Compound  Symmetry  Theory  Result
BeTe  F-43m  DFT (PBEsol)  volume of the conventional unit cell (Z = 4) 176.3 Å³; volume per atom 22.04 Å³
TiPtAuCu  I-4m2  PET-MAD-S 1.6 (machine-learned potential)  volume of the conventional unit cell 118.9 Å³; number of atoms in the cell 8; volume per atom 14.86 Å³
Si  -  r2SCAN+rVV10  unit cell volume 160.6 Å³; number of atoms in the cell 8
ZnPb4Se2Te3  I-4m2  DFT (PBEsol)  conventional cell volume (20 atoms) 779.4 Å³; volume per atom 38.97 Å³